EAM (force field) predicts that Ag5Pd in Cmmm (+0.8% biaxial strain in the (100) plane) has a strain energy of 0.551 meV/atom and a mean biaxial stress (tension positive) of 0.647 GPa. r²SCAN gives Ag2LaZn5 in Immm an absorption cross section per unit volume of a small sphere in water from 400 to 700 nm of 21 μm²/μm³ and an absorption cross section per unit volume of a small sphere in water from 700 to 1350 nm of 3.4 μm²/μm³. HSE predicts that the (110) surface of antifluorite Rb2O in Fm-3m (19.0 Å film) has an avg. NN distance rNN of 2.837 angstrom, a slab thickness between the outermost nuclei of 16.89 angstrom and a shortest interatomic distance d_min of 2.721 angstrom. r2SCAN+U+rVV10 gives CoCrF7 in C2/m a ρ of 3.83 g/cc and a decomposition energy ΔEd (compound minus competing phases) of 34 meV/atom. r2SCAN+rVV10 predicts that amorphous Ta75Ba13Ge12 oxide (remark: a learned potential made the glass) has an electronic dielectric constant of 4.06 and a zero-frequency dielectric constant of 18.0. SevenNet-0 (machine-learned potential) gives HgPSb in R3m (remark: doubtful: it relaxed to a cell whose proportions differ from the given one's by over 8%) a softest optical mode frequency at q = 0 (negative if unstable) of 16.23 cm⁻¹. r2SCAN+rVV10 shifted to the HSE06 gap predicts that Li2Se4Tl2U in C2/m has a calculated absorption onset relative to the band gap of 0.53 eV, a direct-transition absorption onset at α = 10 × 10⁴ cm⁻¹ of 3.24 eV, a direct absorption coefficient at 589 nm of 0.00 per μm and a η_max of an ideal 0.5 μm thick solar cell (direct transitions only) of 7.0 %. r2SCAN+D3(BJ) gives AsInSeZn in R3m (remark: doubtful: it includes the strain energy of another functional's geometry) a heat of formation of -0.55 eV/atom.